Mg3AgSb3 [Cm, No. 8] by r²SCAN+rVV10 → unit-cell volume (154 atoms) 3858 Å³, volume per atom 25.05 Å³
Pt7Au [Fm-3m, No. 225] by PET-OMat-S (machine-learned potential) → volume of the unit cell (32 atoms) 506.8 Å³
Sc3Sb2Se [Immm, No. 71] by DFT-r2SCAN → conventional cell volume 285.4 Å³, number of atoms in the cell 12, volume per atom 23.78 Å³
K10Au2As3P [P3m1] by revPBE → conventional cell volume 587.1 Å³, number of formula units Z 1